{"formula": "Hf solute in hcp Co at 600 K", "xc": "r2SCAN meta-GGA", "free energy change per solute atom on segregation from the bulk to grain boundaries [eV]": -0.481, "E_seg,min [eV]": -0.640, "misfit volume ΔV [Å3]": 9.970}
{"formula": "Rh in the Cu matrix (T = 500 K)", "xc": "r2SCAN meta-GGA", "free energy change per solute atom on segregation from the bulk to grain boundaries [eV]": -0.129, "E_seg,min [eV]": -0.247, "misfit volume ΔV [Å3]": 2.98}